Calculated properties

Task: estimate the DFT-r2SCAN result for cubic Co4CrZr (F-43m).
Answer: fractional change in magnetic moment per fractional change in volume 0.84 and bulk modulus 166 GPa

Task: estimate the r²SCAN+U result for LiBiMnF6 (P-31c).
Answer: electric field gradient (EFG) Vzz at fluorine nuclei 6.02 ×10²¹ V/m² and ηQ(F) 0.63

Task: estimate the r²SCAN+rVV10 result for triclinic C12H18O4 (P-1).
Answer: electron effective mass mn* (density of states) 19 m_0, Nc at 300 K 2e+21 cm^-3, gap to the next-higher conduction band 0.22 eV, hole eff. mass 23 m_0, density of states effective mass of holes 14 m_0 and effective density of states at the valence band edge at 300 K 1.3e+21 cm^-3

Task: estimate the DFT-r2SCAN result for tetragonal In8PtMg2 (P4/mmm).
Answer: Fermi-level DOS projected onto Pt 5d orbitals (per eV per Pt atom) 0.20, Fermi-level DOS projected onto In 5s orbitals (per eV per In atom) 0.12 and Fermi-level DOS projected onto In 5p orbitals (per eV per In atom) 0.30